the Boltzmann equation for a metal (r²SCAN, scaled by Ziman's formula, with PBEsol's spin-orbit correction) run on rock-salt HfN (Fm-3m) finished: r2SCAN Ziman electron-phonon resistivity at 77 K, SOC-corrected where applicable = 2.36 μΩ·cm
the Boltzmann equation for a metal (r²SCAN, scaled by Ziman's formula, with PBEsol's spin-orbit correction) run on Ta3W intermetallic (Immm) finished: r2SCAN Ziman electron-phonon resistivity at 77 K, SOC-corrected where applicable = 2.21 μΩ·cm